Simulation summary

Co₅O₈ in #5 by r²SCAN+U → CBM effective mass 3.70 m_0